DFT results

Q: What does r2SCAN+rVV10 give for Sr₄Te₃S (10-1) [P2/c] (top layer Sr, then Sr₂Te₃S)?
A: The outward relaxation of surface Sr atoms relative to the slab center is -0.19 angstrom.

Task: estimate the DFT-PBEsol result for NaK₂PO₄ [I-4].
Answer: lowest q = 0 optical phonon frequency ν_opt (minus sign if imaginary) 15.65 1/cm, mean electronic dielectric constant ε_∞ 2.434, polarization-averaged long-wavelength refractive index 1.560 and birefringence Δn (n_e − n_o) 0.001